First-principles data

Q: What does DFT (r2SCAN) give for Sc3O in R-3c, rhombohedral?
A: The magnetic moment per formula unit is 0.00 μB.

Q: What does r2SCAN+U give for Li2NiMnO4 in P2/m?
A: The magnetic moment per formula unit is 0.00 μB.